DFT results

r²SCAN run on Ta2Si (I4/mcm) finished: rms group velocity of electrons at the Fermi energy = 4.02 10⁵ m/s, a-axis plasma frequency = 3.29 eV, b-axis plasma energy ħω_p = 3.29 eV, intraband plasma frequency for c-axis polarisation = 3.95 eV